DFT results

compound, symmetry, case, method, remark, result
TeSeO₆, "R3̄, No. 148", uniaxial [0001] strain of +2.4%, r2SCAN, -, ΔE vs. the undeformed cell 4.874 meV atom⁻¹; uniaxial stress σ (positive in tension) 6.334 GPa
YPt₇Bi₂P₂, "I4/mmm, No. 139", -, r2SCAN, -, mean atoms-in-molecules (AIM) charge on Y 1.81 e; mean atoms-in-molecules (AIM) charge on Pt -0.53 e; mean atoms-in-molecules (AIM) charge on Bi 0.68 e; mean atoms-in-molecules (AIM) charge on P 0.29 e
tin sesquioxide, "C2/m, No. 12", (001)-plane biaxial strain: -1%, MACE-MPA-0+D3(BJ) (machine-learned potential), -, lowest zone-center optical phonon frequency (negative if imaginary) 65.01 cm-1
HfRh₅Si, "P4/mmm, No. 123", -, r2SCAN, -, imaginary part of the interband dielectric function at 0.5 eV 97; imaginary part of the interband dielectric function at 0.75 eV 53; imaginary part of the interband dielectric function at 1 eV 40; imaginary part of the interband dielectric function at 1.25 eV 32; imaginary part of the interband dielectric function at 1.5 eV 26; imaginary part of the interband dielectric function at 2 eV 18
breathing pyrochlore LiInCr₄S₈, -, -, r2SCAN, -, lithium electric field gradient (V_zz) 0.00 ×10²¹ V/m²; indium electric field gradient (V_zz) 0.00 ×10²¹ V/m²; chromium electric field gradient (V_zz) -1.18 ×10²¹ V/m²; EFG asymmetry parameter η at the Cr site 0.00; Cr quadrupolar coupling magnitude 4.30 MHz; highest pure quadrupole resonance frequency of chromium 2.15 MHz
barium germanate, "P1̄, No. 2", -, r2SCAN, -, slope of E_g versus pressure 39.1 meV/GPa; computed volumetric deformation potential of the energy gap -2.44 eV; computed rate of change of the minimum vertical gap with the natural logarithm of volume -2.45 eV; bulk modulus (K) 62.4 GPa
Ga4AlN3P2, C2, "(100) surface, 11.5 Å film", HSE06, -, E_vac − E_CBM 4.64 eV
non-crystalline Ga-Zn-O (cation ratio Ga:Zn = 76:24), -, -, r2SCAN+rVV10, a learned potential made the glass, harmonic vibrational heat capacity per unit mass at 100 K 0.213 kJ/(kg K); harmonic vibrational heat capacity per unit mass at 150 K 0.312 kJ/(kg K); harmonic vibrational heat capacity per unit mass at 200 K 0.389 kJ/(kg K); harmonic vibrational heat capacity per unit mass at 250 K 0.448 kJ/(kg K); harmonic vibrational heat capacity per unit mass at 300 K 0.492 kJ/(kg K); harmonic vibrational heat capacity per unit mass at 400 K 0.549 kJ/(kg K)
PtSiS, "Pca2₁, No. 29", -, r2SCAN, -, root-mean-square displacement of Pt along one axis at 298 K 0.054 Å; root-mean-square displacement of Si along one axis at 298 K 0.062 Å; root-mean-square displacement of S along one axis at 298 K 0.062 Å
Y₃RuO₇, "C222₁, No. 20", "inner-shell 3d electrons of Ru atoms, reference: ruthenium, in space group 194", r2SCAN, -, initial-state contribution to the core-level shift 1.26 eV
gamma-tricalcium phosphate, -, "fluorine substitutional on oxygen, Wyckoff site 6c, atomic coordinates 0, 0, 0.32", HSE06, -, ε(+1/-1) − E_v 5.05 eV; E_c − ε(+1/-1) 2.43 eV
Tb₂Mo₃Si₄, "P2₁/c, No. 14", -, r2SCAN, -, imaginary part of the interband dielectric function at 3 eV 16; imaginary part of the interband dielectric function at 5 eV 10
SrRhC₂, "Amm2, No. 38", -, r2SCAN, -, ΔH_f -0.16 eV per atom
HfVAu₄, "P4/mmm, No. 123", -, r2SCAN, -, worst-axis ρ_0λ 58.2 ×10⁻¹⁶ Ω m²
calcium nitride chloride, "R3̄m, No. 166", T/K = 300, r2SCAN, -, frequency below which phonons contribute 50% of κ_L 112 cm-1; frequency below which phonons contribute 90% of κ_L 232 cm-1
Sc4P2SeS, I-4m2, -, r2SCAN, "metallic, and in good metals electrons carry most of the heat", K/μ 1.44; longitudinal wave velocity 6.98 km/s; transverse speed of sound 4.19 km/s; average sound speed v_avg 4.64 km/s; T_D 518 K; amorphous limit of the lattice thermal conductivity 1.2 W m-1 K-1
"AlF₃(112̄0) (R3̄c)/CaO(100) (Fm3̄m) heterojunction, lattice match 2", -, -, r2SCAN+rVV10 with HSE06 band edges, -, hole barrier from the film into the substrate -8.70 eV; electron barrier from the substrate into the film -3.27 eV
Ni₂Mo₃O₈, "P6₃mc, No. 186", -, rev-vdW-DF2, -, volume per atom 10.8 Å3/atom
HfTiS₂Se₂, "P2/m, No. 10", in the HfZrS₂Se₂ lattice, HSEsol, -, computed lowest direct band-gap energy E_dir 1.022 eV
Fr₂Pu₂O₇, "C2/m, No. 12", -, r2SCAN+U, -, ΔH_f -2.52 eV per atom
SmRh(110) (Pm3̄m) on a Bi₂MgO₆(110) (P4₂/mnm) substrate, -, -, r2SCAN+rVV10, this method failed a lab check: work of separation, work of separation per unit area 5.93 J m-2
C₁₉H₁₄N₂, "P1̄, No. 2", -, r2SCAN+rVV10, -, elastic constant C45 1.3 GPa; elastic constant C46 -0.8 GPa; elastic constant C56 2.8 GPa
CuInS₂(110) (I4̄2d) on a Si₃N₄(101̄0) (P31c) substrate, -, -, r2SCAN+rVV10, -, work of separation per unit area 1.68 J m-2; minimum distance across the interface d_min 2.06 Å; interface dipole Δ 0.84 eV
C8H4N2, P21/c, at 1.5 GPa, G0W0+BSE, -, lowest direct exciton binding energy 0.943 eV; E_X (lowest bright state) 4.486 eV; n at 589 nm including e–h interaction 1.848
Hf₂SnS₆, "P3̄m1, No. 164", pressure: 0.5 GPa, r2SCAN+D3(BJ)+SOC, -, volume per atom 22.2 Å3/atom
L12 Ni₃In, -, +2.4% axial strain along [001] at fixed cross-section, r2SCAN+rVV10, -, electronic density of states near the Fermi level (within about 0.2 eV) 0.699 states/eV per atom; avg. Fermi velocity v_F 2.886 10⁵ m/s; DOS spin polarization near E_F -63.23 %; maximum site-projected spin moment 0.374 μ_B
Cs₂MgSnSe₄, "I4̄2m, No. 121", -, r2SCAN, -, ΔH_f -1.17 eV per atom
Y3CuGeSe7, P63, "Y on Ge's site, in the growth that favours it most", r2SCAN with HSE06 band edges, further charges may be stable, energy of formation for net charge 0 with the electron chemical potential at the VBM 2.85 eV; energy of formation for net charge -1 with the electron chemical potential at the VBM 3.14 eV
MgNi2In, P4/mmm, -, PET-OMat-S (machine-learned potential), -, lowest zone-center optical phonon frequency (negative if imaginary) 94.51 cm-1
WO₃(001) (P4/nmm) on a Gd₂Ti₂O₇(100) (Fd3̄m) substrate, -, -, r2SCAN+rVV10, -, work of separation per unit area 0.935 J m-2; minimum distance across the interface d_min 1.99 Å; interface dipole Δ 0.470 eV
Pt12In3Ge, P4/mmm, -, r2SCAN, -, average interband ε₂ between 800 and 2500 nm 30
Sr2PaCl8, C2/m, -, r2SCAN+rVV10 shifted to the HSE06 gap, -, "direct-transition absorption onset at α = 1 × 10⁴ cm⁻¹ 4.66 eV; computed absorption onset relative to the band gap 1.34 eV; direct-transition absorption onset at α = 10 × 10⁴ cm⁻¹ 6.46 eV; direct contribution to the absorption coefficient at 589 nm 0.00 per μm; ideal solar cell efficiency η (thickness L = 0.5 μm, direct absorption) 0.3 %"